Within DFT (r2SCAN), Hf₃GeC (Cmcm) is found to have a nearest neighbours (Hf–C) of 2.26 Å and a nearest neighbours (Hf–Ge) of 2.75 Å.
the Ba-In-Sn compound Ba₃InSn₈ (P3m1) was studied in DFT (r2SCAN), where its nearest neighbours (Sn–Sn) equals 3.00 Å, its nearest neighbours (In–Sn) equals 3.28 Å and its nearest neighbours (Ba–Sn) equals 3.66 Å.
the Mg-Hf-Rh-Zn compound MgHf₂Rh₄Zn (R-3m) was studied in DFT (r2SCAN), where its nearest neighbours (Hf–Rh) equals 2.68 Å, its nearest neighbours (Rh–Zn) equals 2.71 Å and its nearest neighbours (Mg–Rh) equals 2.72 Å.
Within DFT (r2SCAN), Ta4RhPt3 (C2/m) is found to have a nearest neighbours (Ta–Ta) of 2.79 Å, a nearest neighbours (Pt–Pt) of 2.81 Å and a nearest neighbours (Rh–Pt) of 2.81 Å.
Within DFT (r2SCAN), Ni7PdPt3 (P1) is found to have a nearest neighbours (Ni–Pt) of 2.53 Å, a nearest neighbours (Ni–Ni) of 2.54 Å and a nearest neighbours (Ni–Pd) of 2.56 Å.
NaSbSe2 (C2/c) was studied in r²SCAN+rVV10, where its nearest neighbours (Sb–Se) equals 2.60 Å and its nearest neighbours (Na–Se) equals 2.97 Å.
thorium aluminum selenide (Th₂Al₂Se) (R-3m) was studied in r²SCAN+rVV10, where its nearest neighbours (Al–Al) equals 2.47 Å and its nearest neighbours (Th–Se) equals 3.08 Å.
MgAlO(PO4) (P21/c) was studied in DFT (r2SCAN), where its nearest neighbours (P–O) equals 1.53 Å, its nearest neighbours (Al–O) equals 1.73 Å and its nearest neighbours (Mg–O) equals 2.01 Å.
the Ba-Pt-Cu compound Ba₂PtCu (R3m) was studied in r²SCAN+rVV10, where its nearest neighbours (Pt–Cu) equals 2.58 Å, its nearest neighbours (Ba–Cu) equals 3.27 Å and its nearest neighbours (Ba–Pt) equals 3.27 Å.
Within DFT (r2SCAN), the Y-Ni-Tl compound YNi₂Tl (Pmma) is found to have a nearest neighbours (Ni–Ni) of 2.47 Å, a nearest neighbours (Y–Ni) of 2.64 Å and a nearest neighbours (Ni–Tl) of 2.66 Å.
the Ca-In-Al compound Ca₆InAl₂ (Immm) was studied in DFT (r2SCAN), where its nearest neighbours (Al–Al) equals 2.61 Å, its nearest neighbours (Ca–Al) equals 3.18 Å and its nearest neighbours (Ca–In) equals 3.38 Å.
SrRhTeO₆ (P312) was studied in DFT (r2SCAN), where its nearest neighbours (Te–O) equals 1.94 Å, its nearest neighbours (Rh–O) equals 1.99 Å and its nearest neighbours (Sr–O) equals 2.53 Å.
the Sr-Pt-Au-Sn compound Sr₂Pt₄AuSn₃ (P-4m2) was studied in DFT (r2SCAN), where its nearest neighbours (Pt–Sn) equals 2.60 Å, its nearest neighbours (Pt–Au) equals 2.72 Å and its nearest neighbours (Sr–Pt) equals 3.45 Å.
potassium thallium oxide (KTlO₂) (R-3m) was studied in DFT (r2SCAN), where its nearest neighbours (Tl–O) equals 2.32 Å and its nearest neighbours (K–O) equals 2.72 Å.
Ac6OsO12 (R-3) was studied in DFT (r2SCAN), where its nearest neighbours (Os–O) equals 1.96 Å and its nearest neighbours (Ac–O) equals 2.42 Å.
Within r²SCAN+rVV10, C₉H₁₀O₄ (P1) is found to have a nearest neighbours (H–O) of 0.98 Å, a nearest neighbours (C–H) of 1.08 Å, a nearest neighbours (C–O) of 1.23 Å and a nearest neighbours (C–C) of 1.38 Å.
Within DFT (r2SCAN), silver chromium tin sulfide (AgCrSnS₃) (Cmcm) is found to have a nearest neighbours (Cr–S) of 2.42 Å, a nearest neighbours (Ag–S) of 2.45 Å and a nearest neighbours (Sn–S) of 2.57 Å.
Within DFT (r2SCAN), LaYRu4 (R3m) is found to have a nearest neighbours (Ru–Ru) of 2.61 Å, a nearest neighbours (La–Ru) of 3.14 Å and a nearest neighbours (Y–Ru) of 3.14 Å.
Within r²SCAN+rVV10, C16H12Cu2HgI4N2S (C2/c) is found to have a nearest neighbours (H–C) of 1.08 Å, a nearest neighbours (N–C) of 1.16 Å, a nearest neighbours (C–C) of 1.38 Å, a nearest neighbours (C–S) of 1.84 Å, a nearest neighbours (N–Cu) of 1.89 Å and a nearest neighbours (Cu–I) of 2.63 Å.
Within r²SCAN+rVV10, KAgHfTe₂Se (P2₁/m) is found to have a nearest neighbours (Hf–Se) of 2.72 Å, a nearest neighbours (Ag–Te) of 2.75 Å and a nearest neighbours (K–Se) of 3.35 Å.
the Ti-Nb-Cu compound TiNbCu₄ (Immm) was studied in DFT (r2SCAN), where its nearest neighbours (Cu–Cu) equals 2.45 Å and its nearest neighbours (Ti–Nb) equals 2.54 Å.
Within r²SCAN+rVV10, strontium calcium yttrium telluride (SrCa₂YTe₄) (P2/m) is found to have a nearest neighbours (Ca–Te) of 3.12 Å, a nearest neighbours (Y–Te) of 3.14 Å and a nearest neighbours (Sr–Te) of 3.23 Å.
Within DFT (r2SCAN), hcp Pb (P63/mmc) is found to have a nearest neighbours (Pb–Pb) of 3.51 Å.
europium magnesium iron hydride (EuMg₂FeH₈) (P-3m1) was studied in DFT (r2SCAN), where its nearest neighbours (Fe–H) equals 1.56 Å, its nearest neighbours (Mg–H) equals 1.91 Å and its nearest neighbours (Eu–H) equals 2.58 Å.